ZnAlAsS in R3m, +2% biaxial strain in the (10-10) plane by DFT (r2SCAN) → lowest optical phonon frequency at Γ (imaginary shown as negative) 76.03 1/cm, average high-frequency dielectric constant 6.811, long-wavelength index of refraction (isotropic average) 2.610
AlLiY₄Zn₂ in R3̄m, no. 166 by DFT-PBEsol → lowest optical phonon frequency at Γ (imaginary shown as negative) 80.29 1/cm, e-ph resistivity at 300 K (I ∥ ab) 92.27 uOhm cm, phonon-limited electrical resistivity ρc at 300 K 100.6 uOhm cm, λep 0.447, mean free path le of conduction electrons at 300 K 2.272 nm
AlGa₃N₄ in R3m, no. 160 by DFT (r2SCAN) → lowest optical phonon frequency at Γ (imaginary shown as negative) 107.8 1/cm
Pt3Al in Pm-3m by DFT (LDA) → lowest optical phonon frequency at Γ (imaginary shown as negative) 103.0 1/cm